Computed values

GFN1-xTB (tight binding) run on MnP-type NiSi (Pnma, orthorhombic), -1% biaxial strain in the (100) plane (remark: doubtful: it relaxed to a cell whose proportions differ from the given one's by over 8%) finished: softest optical mode frequency at q = 0 (negative if unstable) = 78.74 cm^-1
PET-OMat-S (machine-learned potential) run on W2InSi3 (P4mm) finished: softest optical mode frequency at q = 0 (negative if unstable) = 102.4 cm^-1
PBEsol run on In4SnO8 (C2/m, monoclinic), -2.4% uniaxial strain along [001], other dimensions held finished: softest optical mode frequency at q = 0 (negative if unstable) = 59.88 cm^-1, mean electronic dielectric constant ε_∞ = 4.578, polarization-averaged long-wavelength refractive index = 2.140
HSE06 run on ZrFeRhGa (F-43m, cubic) finished: softest optical mode frequency at q = 0 (negative if unstable) = 193.2 cm^-1
MACE-MPA-0 (machine-learned potential) run on ordered CdS0.75Se0.25 (I4/mmm, tetragonal), +1% uniaxial strain along [100] finished: softest optical mode frequency at q = 0 (negative if unstable) = 36.81 cm^-1
PBEsol run on ordered Ba0.5Sr0.5NiSi (P4mm, tetragonal) finished: softest optical mode frequency at q = 0 (negative if unstable) = 70.70 cm^-1, ρ_ab (phonon-limited, 300 K) = 26.60 μΩ cm, c-axis ρ_e-ph at room temperature = 59.28 μΩ cm, λ_e-ph = 0.375, electron mean free path λ (300 K) = 5.536 nm
HSE06 run on SrAg2Ga (R-3m, rhombohedral) finished: softest optical mode frequency at q = 0 (negative if unstable) = 44.35 cm^-1
PET-MAD-S 1.6 (machine-learned potential) run on FrKNaBi (P-3m1) finished: softest optical mode frequency at q = 0 (negative if unstable) = 23.70 cm^-1
PBEsol run on AlB4N5 (R3m, rhombohedral), -1% biaxial strain in the (0001) plane finished: softest optical mode frequency at q = 0 (negative if unstable) = 171.7 cm^-1, average lattice thermal conductivity at room temperature = 231.3 W/(m·K), κ_L (⊥ c, 300 K) = 306.1 W/(m·K), average κ_L at room temperature (isotopically pure) = 283.6 W/(m·K)
PET-MAD-S 1.6 (machine-learned potential) run on Rb2PdF2Cl2 (Pmm2, orthorhombic) finished: softest optical mode frequency at q = 0 (negative if unstable) = 70.97 cm^-1
r²SCAN run on AuAsTe4 (C2/m, monoclinic), at 1.5 GPa finished: softest optical mode frequency at q = 0 (negative if unstable) = 36.23 cm^-1
PET-OMat-S (machine-learned potential) run on RhAg2Zn4 (I4/mmm) finished: softest optical mode frequency at q = 0 (negative if unstable) = 35.91 cm^-1
PBEsol run on BaNi (P6_3/mmc, hexagonal) finished: softest optical mode frequency at q = 0 (negative if unstable) = 41.24 cm^-1
r²SCAN run on ordered Mg0.25Cd0.75S0.5Se0.5 (R3m, rhombohedral), +1% biaxial strain in the (0001) plane finished: softest optical mode frequency at q = 0 (negative if unstable) = 46.65 cm^-1
rVV10 run on Sr3Bi2O4Te2 (R-3m, rhombohedral) finished: softest optical mode frequency at q = 0 (negative if unstable) = 18.11 cm^-1
CHGNet 0.3.0 (machine-learned potential) run on MnAlF5 (Immm), +2.4% biaxial strain in the (100) plane finished: softest optical mode frequency at q = 0 (negative if unstable) = 61.94 cm^-1